Simulation summary

- Er2Ni2Al in Immm: GGA-PBEsol volume of the unit cell 178.5 Å³, number of atoms in the cell 10, volume per atom 17.85 Å³
- ScHfZnGa₃Al₁₀ in P4mm: GGA-PBEsol volume of the unit cell (Z = 1) 263.4 Å³
- NiZn in P6̄m2: DFT-LDA volume of the unit cell (Z = 1) 22.50 Å³
- Cs₂KVI₆ in Fm3̄m: r2SCAN meta-GGA volume of the unit cell 1819 Å³, number of formula units Z 4
- AgInSe₂ (silver indium selenide) in Fdd2: PET-OMat-S (machine-learned potential) volume of the unit cell 927.2 Å³, number of atoms in the cell 32, volume per atom 28.98 Å³
- kosmochlor (NaCrSi₂O₆): HSEsol volume of the unit cell (40 atoms) 411.6 Å³
- TiSn₃O₆ in P4/mmm: GGA-PBEsol volume of the unit cell 126.4 Å³, number of atoms in the cell 10
- KAs₂O₃Cl in R3m: r2SCAN+rVV10 volume of the unit cell (hexagonal axes) 397.7 Å³, number of formula units Z 3
- ReO₃ (rhenium trioxide) in Pmmm: GGA-PBEsol volume of the unit cell (20 atoms) 275.6 Å³
- Sc2Hf6Zr in Cmcm: r2SCAN meta-GGA volume of the unit cell (36 atoms) 819.4 Å³, volume per atom 22.76 Å³
- Sc₂AlN₃ in P2₁/m: r2SCAN meta-GGA volume of the unit cell 125.1 Å³, number of atoms in the cell 12
- SrCaF₄ in R3̄m: GGA-PBE volume of the unit cell (hexagonal axes, 18 atoms) 273.6 Å³